DFT results

When monoclinic SrZnV2O7 [P21/c, no. 14] is calculated with r2SCAN meta-GGA, the volume of the conventional unit cell (44 atoms) is 589.2 Å³.
When orthorhombic Y5Rh2Ir [Pbam, no. 55] is calculated with r2SCAN meta-GGA, the volume of the conventional unit cell is 387.2 Å³ and the number of atoms in the cell is 16.
We ran optB86b-vdW on perovskite barium stannate and found that its volume of the conventional unit cell is 71.10 Å³ and its number of formula units Z is 1.
We ran r²SCAN+U+rVV10 on monoclinic FeBr2·2H2O [Cm, no. 8] and found that its volume of the conventional unit cell is 541.8 Å³ and its number of atoms in the cell is 36.